DFT results

r2SCAN+rVV10 gives Cu3SbTe4 [I-42m] a cell volume V of 439.5 Å³, a number of formula units Z of 2 and a volume per atom of 27.47 Å³.